Calculated properties

Compound & Space group & Theory & Vibrational free energy F_vib at T = 50 K [meV/atom] & Vibrational free energy F_vib at T = 100 K [meV/atom] & Vibrational free energy F_vib at T = 200 K [meV/atom] & Vibrational free energy F_vib at T = 298 K [meV/atom] & Vibrational free energy F_vib at T = 600 K [meV/atom] & Vibrational free energy F_vib at T = 1000 K [meV/atom] \\
\hline
K2P3 & Fmmm & r²SCAN+rVV10 & 35 & 31 & 11 & -19 & -154 & -391 \\
NdMn2O5 & Pbam & r²SCAN+U & 71 & 70 & 63 & 49 & -29 & -187 \\
BeGeSb2 & I-42d & r²SCAN+rVV10 & 41 & 37 & 19 & -9 & -134 & -359 \\
NaMo2(PO4)3 & C2 & r²SCAN+U & 89 & 87 & 79 & 64 & -13 & -166 \\
Y2O2(O2) & C2/m & DFT (r2SCAN) & 64 & 63 & 55 & 39 & -46 & -215 \\
Cu(IO3)2·2H2O & P21/c & r²SCAN+rVV10 & 130 & 129 & 120 & 105 & 29 & -119 \\
TiGeO4 & P21/c & DFT (r2SCAN) & 76 & 76 & 70 & 57 & -16 & -166 \\
Tl2PaI2Cl4 & C2/m & r²SCAN+rVV10 & 15 & 4 & -34 & -82 & -276 & -593 \\